Calculations on C12H8AgN5O3 in C2, No. 5 (at 1 GPa) with r2SCAN+D3(BJ) yield an electron band mass of 2.17 mₑ.
With HISS, we obtain for C$_5$H$_5$BrClN in Pca2$_1$, orthorhombic (under 1 GPa pressure) an electron band mass of 2.51 mₑ.
Calculations on Cs$_4$Ca$_3$PuCl$_{12}$ in Im-3m, cubic with r2SCAN+rVV10 yield an electron band mass of 2.10 mₑ.
Calculations on Na$_5$AuCl$_4$ in I4/mmm, tetragonal with r2SCAN+rVV10 yield an electron band mass of 0.48 mₑ.
Calculations on Nb$_2$Ir$_2$GaSb in I-42d, tetragonal with r²SCAN yield an electron band mass of 0.31 mₑ.
With r²SCAN, we obtain for LiLa$_2$ScS$_5$ in Cmc2$_1$, orthorhombic an electron band mass of 0.59 mₑ.
Measurements on unstrained C (diamond, Fd-3m) find an electron mass of 0.386 m_e (single crystal, conductivity, time-resolved cyclotron resonance). With r²SCAN, we obtain for C (carbon) in C2/m, monoclinic (uniaxial [100] strain of +1%, laterally clamped) an electron band mass of 0.43 mₑ.
Calculations on KCuFe(PO$_4$)$_2$ in P2$_1$/c, monoclinic with r2SCAN+U yield an electron band mass of 36.00 mₑ.